Computed values

Crystal & Theory & Remark & V_t shift [V] & Added thickness [Å] & Energy difference ΔE per cation relative to the parent oxide crystal [eV] \\
\hline
SiO₂(amorphous)/HfO₂(largely crystalline) with a layer of 75% Al–25% V mixed oxide & r²SCAN & a learned potential made the glass & 0.284 & 2.327 & 0.287 \\